r2SCAN+rVV10 run on amorphous HfYAlON (24.6 at.% Hf, 12.3 at.% Y, 4.1 at.% Al, 29.5 at.% O and 29.5 at.% N) (remark: a learned potential made the glass) finished: minimum thermal conductivity at 300 K (Cahill-Pohl model) = 0.91 W m⁻¹ K⁻¹, high-temperature k_min from the Cahill model = 1.0 W m⁻¹ K⁻¹, v_L = 5.03 km/s, shear wave velocity = 2.65 km/s
r2SCAN+rVV10 run on PtSnS2Se (C2/m, #12) finished: wavenumber of the lowest-lying optical phonon at the Brillouin zone centre (negative if imaginary) = 29.49 cm^-1
r²SCAN run on Rh2Pt9Zn (P4/mmm) finished: rhodium 4d occupation number per atom = 8.2, Rh 4d-band center vs. E_F (occupied states) = -2.68 eV, platinum 5d occupation number per atom = 8.9, Pt 5d-band center vs. E_F (occupied states) = -3.55 eV, zinc 3d occupation number per atom = 10, Zn 3d-band center vs. E_F (occupied states) = -7.19 eV
PBEsol run on Zr2Al (I4/mcm, #140), +1.5% strain applied along the [100] axis finished: wavenumber of the lowest-lying optical phonon at the Brillouin zone centre (negative if imaginary) = 81.14 cm^-1
PBEsol run on Ti2Mo2N3 (I4/mmm, #139), neutral nitrogen vacancy defect (next to 4 Mo and 2 Ti), 35 atoms/cell finished: DOS within ~0.4 eV of E_F = 0.468 states/eV per atom
r2SCAN with HSE06 band edges run on InAl3As4 (P-43m), As vacancy, in the growth that favours it most finished: formation energy (charge -3, Fermi level at VBM) = 8.12 eV
r²SCAN run on Mg2VAu8 (C2/m, #12) finished: calculated band-gap energy = 0.0 eV
r²SCAN run on Ni0.5Cr0.5B (Cmcm, #63), random solid solution finished: mean nearest-neighbour Cr–B distance = 2.17 Å, mean nearest-neighbour Ni–B distance = 2.17 Å
r²SCAN run on Mg3Se2S (Cc, #9) finished: lattice thermal conductivity κ_a at 300 K from r2SCAN BTE calculations = 13.78 W m⁻¹ K⁻¹, phonon thermal conductivity along b at 300 K from r²SCAN Boltzmann transport calculations = 11.65 W m⁻¹ K⁻¹, phonon thermal conductivity along the c axis at 300 K from r2SCAN Boltzmann transport calculations = 13.66 W m⁻¹ K⁻¹, thermal-conductivity-weighted median phonon mean free path at 300 K from r2SCAN BTE calculations = 138.2 nm, Tr(κ_L)/3 of the isotopically pure material at 300 K (BTE, r2SCAN functional) = 13.51 W m⁻¹ K⁻¹, proportion of heat-carrying phonon scattering due to four-phonon interactions in an r2SCAN BTE calculation at 300 K = 9.4 %
r²SCAN run on FrSiH3 (Pnma, #62) finished: hole mass parallel to the c-axis = 0.99 m_e, hole eff. mass (b direction) = 1.1 m_e, m*_h,a = 1.1 m_e
r2SCAN+rVV10 run on Co(0001) on LiF(110) (rock salt structure) (remark: this method failed a lab check: a work of adhesion's change between two substrates) finished: interface separation energy = 0.55 J m-2, adhesion energy W_ad (capped at twice the metal's surface energy) = 0.55 J m-2, contact angle θ = 142 °
r2SCAN+U run on nickel metavanadate (P-31m, #162) finished: nickel 3d occupation number per atom = 8.1, occupied Ni 3d band center relative to the valence band maximum = -2.59 eV, vanadium 3d occupation number per atom = 2.8, occupied V 3d band center relative to the valence band maximum = -3.84 eV, oxygen 2p occupation number per atom = 4.8, occupied O 2p band center relative to the valence band maximum = -2.88 eV
r²SCAN run on Hf2W2MoTc2Zn (P4/mmm, #123) finished: average volume per atom = 16 Å3/atom
r²SCAN run on ordered Hg0.5Cd0.25Zn0.25S (I-42m, #121) finished: powder SHG coefficient = 41.1 pm/V, maximum SHG coefficient d for parallel pump and harmonic polarizations = 56.1 pm/V, Miller's delta = 0.169 pm/V
r²SCAN run on GdCu2ScO2Se2 (P4mm, #99) finished: Néel temperature = 4.6 K, magnetic transition temperature from mean-field theory (MFT) = 11 K, Curie–Weiss temperature = -10 K, magnon bandwidth W = 0.80 meV, spin-wave velocity v_sw (maximum) = 0.33 km/s
r²SCAN run on NZP-type RbZr2(AsO4)3 finished: rubidium electric field gradient (V_zz) = -6.99 ×10²¹ V/m², EFG asymmetry (Rb) = 0.00, size of the Rb NMR quadrupolar coupling C_Q = 22.6 MHz, max. NQR freq. (Rb) = 11.3 MHz, zirconium electric field gradient (V_zz) = -1.76 ×10²¹ V/m², EFG asymmetry (Zr) = 0.00
r²SCAN run on Na2PuS3 (C2/m, #12) finished: plutonium 6d occupation number per atom = 2.4, plutonium 5f occupation number per atom = 5.0, occupied Pu 5f band center relative to the valence band maximum = -1.35 eV, sulfur 3p occupation number per atom = 4.7, occupied S 3p band center relative to the valence band maximum = -1.91 eV
full matrix elements in PBEsol, on HSE06's bands run on InGeO3 (C2/m), carriers: electrons finished: μ_n computed using full matrix elements = 96 cm² V⁻¹ s⁻¹
r²SCAN run on LaMgAl3 (I-4m2, #119) finished: absorption cross section per particle volume (C_abs/V) for a small sphere immersed in water, 400 to 700 nm = 11 μm²/μm³, absorption cross section per particle volume (C_abs/V) for a small sphere immersed in water, 700 to 1350 nm = 4.3 μm²/μm³
r²SCAN run on LiPd2Be15 (P-6m2, #187) finished: net spin moment = 0.0 μ_B/atom
r²SCAN run on Ba3Al2N4 (Pnna, #52), T = 300 K finished: single-grain lattice thermal conductivity κ_l (a axis, 100 nm grain) = 1.4 W m⁻¹ K⁻¹, single-grain lattice thermal conductivity κ_l (b axis, 100 nm grain) = 5.2 W m⁻¹ K⁻¹, phonon thermal conductivity in the c direction inside one 100 nm grain = 1.3 W m⁻¹ K⁻¹
PET-OMAD-S+D3(BJ) (machine-learned potential) run on As4S5 (P21) finished: E_form = -0.1 eV atom⁻¹
HSE06 + SOC run on Sr3P14 (P21/c, #14), valence-band holes finished: thermopower at 900 K for a doping level of 1e+18 cm⁻³ = 788 μV K⁻¹, thermopower at 900 K for a doping level of 1e+19 cm⁻³ = 590 μV K⁻¹, thermopower at 900 K for a doping level of 1e+20 cm⁻³ = 391 μV K⁻¹, thermopower at 900 K for a doping level of 1e+21 cm⁻³ = 194 μV K⁻¹
r²SCAN run on (114) scheelite-type lutetium orthovanadate surface finished: surface energy γ = 1.0 J m-2
r2SCAN+rVV10 with HSE06 band edges run on CuGaS2(101) covered by SnS2(0001) finished: VBO (SnS2 relative to CuGaS2) = -1.33 eV, CBO (SnS2 relative to CuGaS2) = -1.23 eV
r²SCAN run on LaMg3Co (P21/m, #11) finished: ω_p = 2.39 eV, root mean square (RMS) electron velocity on the Fermi surface = 3.18 ×10⁵ m/s, bulk resistivity × electron mean free path = 29.5 ×10⁻¹⁶ Ω m², ω_p,min = 1.84 eV, maximum plasma energy ħω_p = 3.10 eV, best-axis ρλ = 18.5 ×10⁻¹⁶ Ω m²
r2SCAN+rVV10 run on Ag3Au3Ge10P12 (R3m) finished: mass density = 6.02 g cm⁻³, E_hull (compound itself excluded from the hull) = 128 meV/atom, cohesive energy per atom = 3.67 eV atom⁻¹, density of states at the Fermi level = 0.09 per eV per atom
r2SCAN+U run on CuV2(NH3)2O6 (P2/c, #13) finished: energy above the ground-state hull = 67 meV/atom, mass density = 2.82 g cm⁻³
r2SCAN+rVV10 run on RaCrS2 (P4/nmm, #129) finished: Fermi-level density of states = 0.097 per eV per atom
r2SCAN+rVV10 run on CsHgPo (Immm, #71) finished: cesium electric field gradient (V_zz) = -2.89 ×10²¹ V/m², EFG asymmetry (Cs) = 0.90, size of the Cs NMR quadrupolar coupling C_Q = 0.240 MHz, max. NQR freq. (Cs) = 0.047 MHz, polonium electric field gradient (V_zz) = -63.7 ×10²¹ V/m², EFG asymmetry (Po) = 0.89
r²SCAN run on La2Co3Ni (R-3m, #166) finished: elastic tensor component C11 = 150 GPa, elastic tensor component C12 = 98.2 GPa, elastic tensor component C13 = 54.5 GPa, elastic tensor component C33 = 108 GPa, elastic tensor component C44 = 35.1 GPa, elastic tensor component C14 = 6.7 GPa
r2SCAN with hybrid band edges run on amorphous Si0.8B0.2O1.38N0.35 on GaN (remark: a learned potential made the glass; this method failed a lab check: barrier for electrons) finished: CBO (Si0.8B0.2O1.38N0.35 relative to GaN) = 3.94 eV